Calculated properties

r2SCAN+rVV10 run on ordered PbTe0.5Se0.5 (No. 166) finished: unit cell volume (hexagonal axes, 12 atoms) = 377.4 Å³
GFN1-xTB (tight binding) run on Al3GaAs3Sb (Pm) finished: volume of the conventional unit cell = 184.2 Å³, number of atoms in the cell = 8, volume per atom = 23.03 Å³
HISS+SOC run on MgW2Si2 (No. 127) finished: volume of the unit cell (Z = 2) = 142.1 Å³
r²SCAN run on LuBiO3 (No. 15) finished: unit-cell volume = 620.0 Å³, number of atoms in the cell = 40